Computed values

Formula	Space group	Theory	Result
AgNiNpO6	P-31c, no. 163	r²SCAN+U	μ0M 0.012 T; spin polarization at EF 7 %
Ca2Cu3NiAs4	P-4m2, no. 115	r²SCAN	cell length a 4.170 angstrom; c 9.939 angstrom
SrSe3	Pc, no. 7	r²SCAN+rVV10	11 component of the elastic stiffness tensor in Voigt notation 57.6 GPa; 12 component of the elastic stiffness tensor in Voigt notation 24.0 GPa; 13 component of the elastic stiffness tensor in Voigt notation 23.1 GPa; 22 component of the elastic stiffness tensor in Voigt notation 46.4 GPa; 23 component of the elastic stiffness tensor in Voigt notation 24.4 GPa; 33 component of the elastic stiffness tensor in Voigt notation 62.8 GPa
TiNbS4	P2/m	r²SCAN+rVV10	rigidity modulus 23.9 GPa; Young's modulus 60.8 GPa; ν 0.27; D_calc 3.74 g/cm^3; hydrostatic bulk modulus 35.2 GPa; universal anisotropy index A^U 11